Simulation summary

Within r²SCAN+rVV10, Zr4BN3 (Pm-3m) is found to have a work of adhesion to Mg(0001) by r2SCAN+rVV10 of 1.35 J/m² and a wetting ratio with Mg(0001) by r2SCAN+rVV10 of 0.955.

CaY6Te8 (Fm-3m) was studied in r²SCAN+rVV10, where its work of adhesion to Mg(0001) by r2SCAN+rVV10 equals 0.75 J/m² and its wetting ratio with Mg(0001) by r2SCAN+rVV10 equals 0.53.